Computed values

When MnGa2S4 (I-4, #82) is calculated with r2SCAN, the conventional cell volume (Z = 2) is 306.2 Å³ and the volume per atom is 21.87 Å³. We ran GFN1-xTB (tight binding) on WTiS2Se2 (P3m1, #156) (remark: doubtful: it relaxed to a cell whose proportions differ from the given one's by over 8%) and found that its cell volume V is 104.8 Å³ and its number of atoms in the cell is 6. We ran PET-MAD-S 1.6 (machine-learned potential) on AuAgIn3Sn (Pmm2, #25) and found that its conventional cell volume is 145.6 Å³, its number of atoms in the cell is 6 and its volume per atom is 24.27 Å³. When PbSnTeSe (Pmm2, #25) is calculated with PET-OMAD-S (machine-learned potential), the unit cell volume (8 atoms) is 242.1 Å³ and the volume per atom is 30.26 Å³. We ran PBEsol on InGa2Al2N5 (R3m, #160) and found that its unit cell volume (hexagonal axes) is 353.6 Å³, its number of atoms in the cell is 30 and its volume per atom is 11.79 Å³. We ran revPBE on covellite CuS (P6_3/mmc, #194) and found that its volume of the conventional unit cell is 214.8 Å³, its number of formula units Z is 6 and its volume per atom is 17.90 Å³. When NaAlH4 (I4_1/a, #88) is calculated with r2SCAN, the volume of the conventional unit cell (24 atoms) is 271.2 Å³ and the volume per atom is 11.30 Å³. We ran r2SCAN on MgCrO4 (C2/m, #12) and found that its unit cell volume is 592.3 Å³ and its number of formula units Z is 8. When LaPdGe (I4_1md, #109) is calculated with r2SCAN, the unit cell volume (12 atoms) is 278.0 Å³. When Mg2Co3Ni3C2 (Pmmm, #47) is calculated with r2SCAN, the unit cell volume (Z = 1) is 106.1 Å³ and the volume per atom is 10.61 Å³. When Al2ZnGeO6 (R3, #146) is calculated with HSE06, the conventional cell volume (hexagonal axes, 30 atoms) is 272.5 Å³ and the volume per atom is 9.082 Å³. When Zn2TeSe (P-4m2) is calculated with r2SCAN+rVV10, the volume of the conventional unit cell (4 atoms) is 100.8 Å³ and the volume per atom is 25.20 Å³. We ran rev-vdW-DF2 on InB5As6 (Amm2, #38) and found that its unit cell volume (24 atoms) is 476.2 Å³ and its volume per atom is 19.84 Å³. When Ca2LaN2 (R-3m) is calculated with r2SCAN, the cell volume V (hexagonal axes, 15 atoms) is 334.4 Å³. We ran PBEsol on β-NiAl and found that its conventional cell volume is 23.44 Å³ and its number of atoms in the cell is 2. When C16H12F4N2O3S (P-1) is calculated with r2SCAN+rVV10, the volume of the unit cell (76 atoms) is 755.4 Å³ and the volume per atom is 9.940 Å³. We ran LDA on TiSn3S3Se5 (P3m1, #156) and found that its volume of the unit cell (12 atoms) is 271.2 Å³. We ran r2SCANh on Mg8Zn7SnSi16As32 (I-4, #82) and found that its unit-cell volume (128 atoms) is 2904 Å³. When CaMgAuAl (Cmc21) is calculated with PBEsol, the volume of the unit cell (16 atoms) is 342.0 Å³ and the volume per atom is 21.38 Å³. We ran PET-OMat-S (machine-learned potential) on Cu2CdSiS2Te2 (Fmm2, #42) and found that its unit-cell volume is 763.0 Å³, its number of atoms in the cell is 32 and its volume per atom is 23.84 Å³. When Ba2Fe2OS2F2 (I4/mmm, #139) is calculated with PBEsol, the cell volume V is 307.9 Å³ and the number of atoms in the cell is 18. We ran r2SCAN+D3(BJ)-ATM on C5H8Cl8V2O5 (P2_1/c, #14) and found that its volume of the conventional unit cell is 1695 Å³ and its number of formula units Z is 4. When WRu (P4/mmm, #123) is calculated with PBE, the unit cell volume (2 atoms) is 29.98 Å³ and the volume per atom is 14.99 Å³. When Cs3NbO4 (Imm2) is calculated with PET-OMAD-S (machine-learned potential), the conventional cell volume is 408.2 Å³ and the number of atoms in the cell is 16. When CuAg3V4O12 (Immm) is calculated with CHGNet 0.3.0 (machine-learned potential), the unit-cell volume is 421.8 Å³ and the number of formula units Z is 2. We ran r2SCAN on Al2GeO (I-42d, #122) and found that its cell volume V is 251.7 Å³ and its number of atoms in the cell is 16. We ran HSE06 on MgTaCo2 (P4/mmm, #123) (remark: doubtful) and found that its unit cell volume is 60.25 Å³ and its number of atoms in the cell is 4. We ran r2SCAN on Ca4Ta2O9 (P-3c1, #165) and found that its unit cell volume is 403.2 Å³, its number of atoms in the cell is 30 and its volume per atom is 13.44 Å³. When HgMn5Cl12 (C2/m, #12) is calculated with r2SCAN+U+rVV10, the unit cell volume (36 atoms) is 838.4 Å³. When CaBi2 (Cmcm, #63) is calculated with r2SCAN, the unit cell volume is 375.3 Å³ and the number of atoms in the cell is 12. We ran PBEsol on Be15In2Ge15N32 (P1, #1) and found that its conventional cell volume is 610.6 Å³, its number of atoms in the cell is 64 and its volume per atom is 9.540 Å³. When Y3Au2Zn2Si4 (Immm, #71) is calculated with r2SCAN, the unit-cell volume (Z = 2) is 420.0 Å³ and the volume per atom is 19.09 Å³.